DFT results

Mg9InSi2 in P4/mmm
functional: r²SCAN
cell volume: 240.0 Å³
number of atoms in the cell: 12

Pr2Co3Ge5 in Ibam
functional: r²SCAN
volume of the unit cell (40 atoms): 684.8 Å³

GaAlAs2 in P4/mmm
functional: SCAN
volume of the unit cell: 73.93 Å³
number of formula units Z: 1

Pd7P3 in R-3
functional: r²SCAN
cell volume (hexagonal axes, Z = 6): 886.2 Å³

MgAlB4 in P6/mmm
functional: PBEsol
unit cell volume (Z = 1): 53.25 Å³

Cs3AgAuI in I4/mmm
functional: r²SCAN
unit-cell volume: 1058 Å³
number of formula units Z: 4

Ga4NP2As in Pmm2
functional: HSE06
conventional cell volume: 146.5 Å³
number of formula units Z: 1

NpCoKN3 in P-1
functional: r²SCAN
conventional cell volume (12 atoms): 202.9 Å³

LiPtZr3Hf3 in R3
functional: PET-OMat-S (machine-learned potential)
unit cell volume (hexagonal axes, 24 atoms): 491.8 Å³

Ga4IrPdLa2 in Amm2
functional: r²SCAN
unit cell volume (16 atoms): 329.3 Å³
volume per atom: 20.58 Å³

ZnLiNaS2 in I-4m2
functional: PBEsol
unit cell volume: 183.2 Å³
number of formula units Z: 2
volume per atom: 18.32 Å³

Ge3C in P-4m2
functional: PBEsol
unit cell volume (Z = 1): 67.78 Å³

Ta2TiZr3Ge4 in Amm2
functional: PET-MAD-S 1.6 (machine-learned potential)
unit cell volume: 356.9 Å³
number of formula units Z: 2

PdTi in R-3m
functional: r²SCAN
conventional cell volume (hexagonal axes): 94.21 Å³
number of atoms in the cell: 6
volume per atom: 15.70 Å³

cubic scandium fluoride
functional: vdW-DF3-opt2
cell volume V: 65.72 Å³
number of atoms in the cell: 4

ordered In0.25Ga0.75Sb in R3m
functional: PBE
unit cell volume (hexagonal axes, 24 atoms): 759.1 Å³
volume per atom: 31.63 Å³